Simulation summary

When LaSnSbO6 [P312] is calculated with r²SCAN, the cell volume V (9 atoms) is 128.7 Å³.
When hexagonal Cs3Fe2F9 [P63/mmc] is calculated with r2SCAN+U, the cell volume V is 513.8 Å³ and the number of atoms in the cell is 28.
We ran r2SCAN+rVV10 on monoclinic Ge4SeS3 [Cm] and found that its cell volume V (16 atoms) is 388.9 Å³ and its volume per atom is 24.31 Å³.
We ran PET-OMat-S (machine-learned potential) on orthorhombic Cu5AuSn2 [Amm2] and found that its cell volume V is 247.8 Å³, its number of atoms in the cell is 16 and its volume per atom is 15.48 Å³.
When wurtzite magnesium telluride is calculated with rev-vdW-DF2, the cell volume V (4 atoms) is 135.9 Å³.
When monoclinic GdTbCl6 [C2] is calculated with r2SCAN+rVV10, the cell volume V is 488.5 Å³, the number of formula units Z is 2 and the volume per atom is 30.53 Å³.
We ran PET-OMat-S (machine-learned potential) on orthorhombic Pb6W2O10Br3Cl [Amm2] and found that its cell volume V is 886.3 Å³ and its number of atoms in the cell is 44.
We ran r²SCAN on Ru3Pt [P-6m2] and found that its cell volume V (4 atoms) is 55.88 Å³ and its volume per atom is 13.97 Å³.
We ran r²SCAN on BaPtWO6 [P312] and found that its cell volume V is 138.4 Å³, its number of formula units Z is 1 and its volume per atom is 15.38 Å³.
We ran PBEsol on orthorhombic TiSi2C3 [Pmm2] and found that its cell volume V (Z = 2) is 134.3 Å³ and its volume per atom is 11.19 Å³.
When monoclinic LaYTa2O8 [C2] is calculated with r²SCAN, the cell volume V is 313.0 Å³, the number of formula units Z is 2 and the volume per atom is 13.04 Å³.
When orthorhombic LiNbSO [Imm2] is calculated with PBE, the cell volume V is 505.8 Å³ and the number of formula units Z is 8.